Simulation summary

At the PBEsol level, Ca2MnO3 (Immm) shows an E<sub>form</sub> of -2.52 eV per atom.